## La4Pd5Pt2 (P2/m)
DFT-r2SCAN results
absorption of a small sphere in water (400 to 700 nm): 13 μm²/μm³
absorption of a small sphere in water (700 to 1350 nm): 6.5 μm²/μm³

## LaIn2Ga (P4/mmm)
DFT-r2SCAN results
absorption of a small sphere in water (400 to 700 nm): 15 μm²/μm³
absorption of a small sphere in water (700 to 1350 nm): 3.4 μm²/μm³

## Ca2Ni4Ge3P (P-4m2)
DFT-r2SCAN results
absorption of a small sphere in water (400 to 700 nm): 28 μm²/μm³
absorption of a small sphere in water (700 to 1350 nm): 5.4 μm²/μm³

## Zr5Ru6In (Immm)
DFT-r2SCAN results
absorption of a small sphere in water (400 to 700 nm): 8.6 μm²/μm³
absorption of a small sphere in water (700 to 1350 nm): 3.8 μm²/μm³

## K3Ag2Cl7 (I4/mmm)
r2SCAN+rVV10 results
absorption of a small sphere in water (400 to 700 nm): 12 μm²/μm³
absorption of a small sphere in water (700 to 1350 nm): 39 μm²/μm³

## SrPdBi (P6_3/mmc)
r2SCAN+rVV10 results
absorption of a small sphere in water (400 to 700 nm): 26 μm²/μm³
absorption of a small sphere in water (700 to 1350 nm): 9.3 μm²/μm³